DFT results

We ran PET-OMat-S (machine-learned potential) on Sc2SiTe in R-3m, no. 166 (+1% biaxial strain in the (10-10) plane) (remark: without LO-TO splitting) and found that its highest zone-center phonon is 303 cm⁻¹.

We ran r2SCAN with HSE06 band edges on a beryllium-for-boron substitution in dolomite-type BaTiB2O6 in R-3, no. 148 (in the growth that favours it most) (remark: further charges may be stable; The perfect crystal gains by a distortion that a defect or a carrier set off in another calculation, so it is probably unstable at 0 K, and these numbers are for the undistorted form) and found that its formation energy with Fermi level in mid gap is 1.10 eV.

When InIr7 in Fm-3m, no. 225 is calculated with PET-OMat-S (machine-learned potential), the bulk modulus is 290 GPa.

When AuAg2RbS2 in C2/m, no. 12 is calculated with r2SCAN+rVV10 shifted to the HSE06 gap, the refractive index at 589 nm (at 12° from c) is 2.41, the refractive index at 589 nm (along b) is 2.53 and the refractive index at 589 nm (at 14° from a) is 2.74.

We ran r2SCAN+rVV10 on BiCaRbBr6 in P312, no. 149 and found that its electrons per atom (filled shells, Rb 4p) is 6.0, its band centre from the valence band top (filled shells, Rb 4p) is -9.06 eV, its electrons per atom (filled shells, Bi 6s) is 2.0, its band centre from the valence band top (filled shells, Bi 6s) is -9.10 eV, its electrons per atom (filled shells, Bi 6p) is 2.0 and its electrons per atom (filled shells, Br 4p) is 5.6.

When SnMgNa2Se4 in I-4, no. 82 (at 0.5 GPa) is calculated with DFT (PBEsol), the lowest optical phonon at the zone centre (negative if imaginary) is 50.11 cm⁻¹, the mean electronic relative permittivity is 5.374, the long-wavelength refractive index (mean over directions) is 2.318 and the birefringence (extraordinary less ordinary index) is -0.020.

We ran r2SCAN meta-GGA on TaTeO5 in P1, no. 1 and found that its energy above hull is 64 meV/atom, its cohesive energy is 5.47 eV/atom, its density is 7.43 g/cm³ and its formation energy with spin-orbit coupling is -1.972 eV/atom.

We ran r2SCAN meta-GGA on SrMg2In in Cmcm and found that its wavelength (dip in reflectance) is 440 nm and its reflectance (dip in reflectance) is 55 %.

When Ca2SrI6 in C2/m, no. 12 is calculated with r2SCAN+rVV10, the electron mass within layers is 0.58 m_e, the electron density of states mass is 1.2 m_e, the effective density of conduction states at 300 K is 3.5e+19 per cm³, the distance to the next conduction band is 0.31 eV, the hole mass is 0.96 m_e and the hole mass within layers is 2.0 m_e.

When the (001) face of ThP7 in P2_12_12_1, no. 19 (P termination above P and P) is calculated with r2SCAN meta-GGA, the tensile surface stress averaged over directions is 1.4 N/m.

We ran isotropic Eliashberg theory in r2SCAN on MoV7Nb3Ti in Cm, no. 8 and found that its superconducting temperature by isotropic Eliashberg theory in r2SCAN, with any correction for spin-orbit coupling is 0.7 K.

We ran r2SCAN+rVV10 on SnHgBaS4 in Ama2, no. 40 and found that its formation energy is -1.04 eV per atom.

When Sb-121 Mossbauer data on AmCaBaSbO6 in C2/c, no. 15 is calculated with r2SCAN meta-GGA, the isomer shift against InSb (Sb) is 7.78 mm/s, the quadrupole coupling (Sb) is 1.06 mm/s and the field gradient Vzz (Sb) is -2.41 ×10²¹ V/m².

We ran r2SCAN+U on Zn2CoTeO6 in C2/c and found that its vibrational free energy (50 K) is 67 meV/atom, its vibrational free energy (100 K) is 66 meV/atom, its vibrational free energy (200 K) is 57 meV/atom, its vibrational free energy (298 K) is 41 meV/atom, its vibrational free energy (600 K) is -44 meV/atom and its vibrational free energy (1000 K) is -213 meV/atom.

We ran r2SCAN+rVV10 on C11H12O5S in P-1 and found that its gap slope with pressure is -70.2 meV/GPa, its theoretical gap slope with log volume is 0.94 eV, its theoretical least direct gap slope with log volume is 0.75 eV and its hydrostatic bulk modulus is 13.4 GPa.

We ran DFT (PBEsol) on CrMgRbCsH6 in P3m1, no. 156 (spins alternating (10-10) planes) and found that its magnetic moment is 0.00 μB per atom.

When Ir5WMg2B2 in P4/mbm, no. 127 is calculated with r2SCAN meta-GGA, the mean interband ε2 from 800 to 2500 nm is 26.

When Sn4Ga3MgBa2 in P-4m2, no. 115 is calculated with r2SCAN meta-GGA, the volume is 27.9 Å³ per atom.

We ran r2SCAN meta-GGA on IrYC2 in Amm2, no. 38 and found that its elastic constant (C11) is 184 GPa, its elastic constant (C12) is 95.7 GPa, its elastic constant (C13) is 72.4 GPa, its elastic constant (C22) is 395 GPa, its elastic constant (C23) is 252 GPa and its elastic constant (C33) is 337 GPa.

We ran r2SCAN meta-GGA on GaAu6CuBa2 in R-3m, no. 166 and found that its absorption of a small sphere in water (400 to 700 nm) is 24 μm²/μm³ and its absorption of a small sphere in water (700 to 1350 nm) is 7.0 μm²/μm³.

We ran PBEsol+DMFT on Nb2B3 in Cmcm and found that its theoretical band gap is 0.00 eV.

When Rb2SbOF5 in I4mm, no. 107 is calculated with r2SCAN shifted to the HSE06 gap, the onset of direct absorption at 1 per μm is 5.22 eV, the theoretical onset above band gap is 0.07 eV, the onset of direct absorption at 10 per μm is 7.34 eV, the direct absorption at 589 nm is 0.00 per μm and the efficiency of an ideal solar cell 0.5 μm thick by direct absorption is 0.0 %.

We ran r2SCAN+rVV10 on AgLi3Ge in R3m, no. 160 and found that its volume is 15.2 Å³ per atom.

We ran r2SCAN+rVV10 on C11H16N2O4S in P2_1, no. 4 and found that its electron density of states mass is 13 m_e, its effective density of conduction states at 300 K is 1.2e+21 per cm³, its distance to the next conduction band is 0.00 eV, its hole mass is 6.8 m_e, its hole density of states mass is 6.3 m_e and its effective density of valence states at 300 K is 4e+20 per cm³.

When RhLaSr3O6 in R-3c, no. 167 is calculated with r2SCAN meta-GGA, the quadrupole coupling size (O) is 5.44 MHz and the highest NQR line (O) is 1.61 MHz.

When Sr5CaMg6 in Immm is calculated with r2SCAN meta-GGA, the nearest neighbours (Ca–Mg) is 3.49 Å and the nearest neighbours (Sr–Mg) is 3.56 Å.

When Au3RbS2 in C2/m, no. 12 is calculated with HSE06 hybrid DFT, the theoretical smallest direct gap is 2.461 eV.

When OsMgH8 in I-4, no. 82 is calculated with r2SCAN meta-GGA, the formation energy is -0.06 eV per atom.

When Ni4IrPt5 in P4/mmm is calculated with r2SCAN meta-GGA, the plasma frequency is 5.70 eV, the rms Fermi velocity is 3.85 ×10⁵ m/s, the resistivity times mean free path is 6.78 ×10⁻¹⁶ Ω m², the lowest plasma frequency is 4.59 eV, the highest plasma frequency is 6.19 eV and the resistivity times mean free path along best axis is 5.79 ×10⁻¹⁶ Ω m².

When Co2O3 in I-4m2, no. 119 (start: r²SCAN) is calculated with spin-polarised G0W0 from r2SCAN (with r2SCAN+U's spin-orbit coupling added), the band gap by G0W0 from r2SCAN with spin-orbit coupling is 1.51 eV, the splitting of the conduction edge between the spins by G0W0 from r2SCAN with spin-orbit coupling is 0.00 eV and the margin from the conduction edge up to the lowest empty d level by G0W0 from r2SCAN with spin-orbit coupling is 0.00 eV.

We ran r2SCAN+rVV10 shifted to the HSE06 gap on BaAgSb in P-6m2 and found that its refractive index at 589 nm (across c) is 5.20 and its refractive index at 589 nm (along c) is 3.88.

We ran r2SCAN meta-GGA on Cr2CoSe4 in C2/m, no. 12 and found that its rms displacement along one axis at 0 K (Co) is 0.050 Å, its rms displacement along one axis at 0 K (Cr) is 0.043 Å and its rms displacement along one axis at 0 K (Se) is 0.040 Å.